First-principles data

| compound | symmetry | system | functional | remark | mean electron effective mass [electron masses] |
|---|---|---|---|---|---|
| C5H12N2S | P21/c | - | HSEsol | doubtful | 2.82 |
| Fr4RuO4 | I4/m | - | r²SCAN+rVV10 | - | 16.00 |
| Zn2CdAl2Se6 | P1 | - | r2SCAN meta-GGA | - | 0.17 |
| TlFe(AsO4)2 | I-4m2 | - | r²SCAN+U | - | 4.60 |
| La3PdO6 | R-3 | - | r2SCAN meta-GGA | - | 21.00 |
| K3Rb3H4F2 | C2 | - | HISS | - | 0.63 |
| Ba3Ti2O7 | Imm2 | -3% biaxial strain in the (010) plane | r2SCAN meta-GGA | doubtful: two programs disagree under PBEsol | 0.64 |
| Li2RaGeSe4 | I-42m | - | r2SCAN meta-GGA | - | 0.42 |
| BeCdHgS3 | P3m1 | - | GGA-PBEsol | - | 0.13 |
| SrCaSn2O6 | Pmn21 | - | r2SCAN meta-GGA | - | 0.40 |
| S | C2/c | at 4 GPa | rev-vdW-DF2 | - | 0.69 |
| FrWCl6 | C2/c | - | r²SCAN+U+rVV10 | - | 5.40 |
| MgZnMnF6 | P-31c | - | r²SCAN+U | - | 0.53 |
| Cd2SiTe4 | I-42m | - | GAM | - | 0.15 |
| TlAgTcBr6 | P312 | - | r²SCAN+rVV10 | - | 4.60 |
| C14H24Si2 | C2/m | - | HSE06+D3 | doubtful | 2.32 |
| Gd2O2ICl | P4mm | - | r²SCAN+rVV10 | - | 5.00 |
| SrCaAs2 | P-62m | - | r²SCAN+rVV10 | - | 0.28 |
| K2BiWO4(PO4) | Ibca | - | r2SCAN meta-GGA | - | 2.70 |
| Mg2AgGaSe4 | I-42m | - | r2SCAN meta-GGA | - | 0.17 |
| Au3NbSe2STe | Cm | - | r2SCAN meta-GGA | - | 0.26 |
| (NH4)4P4S8·2H2O | Pbam | - | r²SCAN+rVV10 | - | 3.00 |
| K3Pr2PmSe6 | C2/m | - | r²SCAN+rVV10 | - | 0.53 |
| Rb3TaTe4 | I-43m | - | r²SCAN+rVV10 | - | 0.93 |